NpO2I (space group P2_1/m) was studied in r²SCAN+rVV10 shifted to the HSE06 gap, where its long-wavelength limit of the optical refractive index n∞ equals 2.57, its ion-clamped dielectric constant equals 6.63, its refractive index n (λ = 589 nm) equals 3.25, its zero-frequency electronic birefringence Δn(0) equals 0.335, its double refraction for 589 nm light equals 1.154 and its energy at which direct absorption first reaches 1 per micrometre equals 1.40 eV.
Ba2Mn2OSe2F2 (space group I4/mmm) was studied in r²SCAN shifted to the HSE06 gap, where its long-wavelength limit of the optical refractive index n∞ equals 2.13, its ion-clamped dielectric constant equals 4.54, its refractive index n (λ = 589 nm) equals 2.21, its zero-frequency electronic birefringence Δn(0) equals 0.079, its double refraction for 589 nm light equals 0.103 and its Abbe coefficient equals 18.